r²SCAN run on BiScIrO₆ [No. 163], at T = 600 K finished: a-axis lattice thermal conductivity of a single 100 nm grain = 1.4 W/m-K, lattice thermal conductivity along the b axis within a single 100 nm grain = 1.4 W/m-K, phonon thermal conductivity in the c direction inside one 100 nm grain = 1.3 W/m-K
r2SCAN+U run on trinickel diborate (Ni₃(BO₃)₂) [No. 58], at T = 600 K finished: a-axis lattice thermal conductivity of a single 100 nm grain = 4.5 W/m-K, lattice thermal conductivity along the b axis within a single 100 nm grain = 4.3 W/m-K, phonon thermal conductivity in the c direction inside one 100 nm grain = 4.1 W/m-K
r2SCAN+rVV10 run on Sc2Te3 [P21/m], at 300 K finished: a-axis lattice thermal conductivity of a single 100 nm grain = 1.5 W/m-K, lattice thermal conductivity along the b axis within a single 100 nm grain = 3.3 W/m-K, phonon thermal conductivity in the c direction inside one 100 nm grain = 1.4 W/m-K
r²SCAN run on Zn2NI [Pnma], at 300 K finished: a-axis lattice thermal conductivity of a single 100 nm grain = 1.5 W/m-K, lattice thermal conductivity along the b axis within a single 100 nm grain = 1.8 W/m-K, phonon thermal conductivity in the c direction inside one 100 nm grain = 1.3 W/m-K
r2SCAN+rVV10 run on lanthanum diarsenide (LaAs₂) [No. 14], at T = 300 K finished: a-axis lattice thermal conductivity of a single 100 nm grain = 3.5 W/m-K, lattice thermal conductivity along the b axis within a single 100 nm grain = 2.5 W/m-K, phonon thermal conductivity in the c direction inside one 100 nm grain = 3.0 W/m-K
r²SCAN run on Sr2CaAl2P4 [C2/m], at 600 K finished: a-axis lattice thermal conductivity of a single 100 nm grain = 1.4 W/m-K, lattice thermal conductivity along the b axis within a single 100 nm grain = 2.5 W/m-K, phonon thermal conductivity in the c direction inside one 100 nm grain = 1.0 W/m-K
r²SCAN run on Ba6Sc2Al4O15 [P2/c], at 300 K finished: a-axis lattice thermal conductivity of a single 100 nm grain = 1.4 W/m-K, lattice thermal conductivity along the b axis within a single 100 nm grain = 1.6 W/m-K, phonon thermal conductivity in the c direction inside one 100 nm grain = 1.4 W/m-K
r²SCAN run on AgAuS₄ [No. 13], at T = 600 K finished: a-axis lattice thermal conductivity of a single 100 nm grain = 0.86 W/m-K, lattice thermal conductivity along the b axis within a single 100 nm grain = 0.40 W/m-K, phonon thermal conductivity in the c direction inside one 100 nm grain = 1.2 W/m-K
r2SCAN+rVV10 run on BiAuO2 [P21/m], at 600 K finished: a-axis lattice thermal conductivity of a single 100 nm grain = 2.3 W/m-K, lattice thermal conductivity along the b axis within a single 100 nm grain = 2.3 W/m-K, phonon thermal conductivity in the c direction inside one 100 nm grain = 1.5 W/m-K
r²SCAN run on Ba₆Sc₂W₃O₁₈ [No. 166], at T = 600 K finished: a-axis lattice thermal conductivity of a single 100 nm grain = 1.9 W/m-K, lattice thermal conductivity along the b axis within a single 100 nm grain = 1.9 W/m-K, phonon thermal conductivity in the c direction inside one 100 nm grain = 1.5 W/m-K
r2SCAN+rVV10 run on tellurium(VI) oxide (TeO₃) [No. 12], at T = 600 K finished: a-axis lattice thermal conductivity of a single 100 nm grain = 14 W/m-K, lattice thermal conductivity along the b axis within a single 100 nm grain = 13 W/m-K, phonon thermal conductivity in the c direction inside one 100 nm grain = 2.7 W/m-K
r2SCAN+U run on SrFeTeO6 [C2], at 600 K finished: a-axis lattice thermal conductivity of a single 100 nm grain = 3.2 W/m-K, lattice thermal conductivity along the b axis within a single 100 nm grain = 3.0 W/m-K, phonon thermal conductivity in the c direction inside one 100 nm grain = 1.6 W/m-K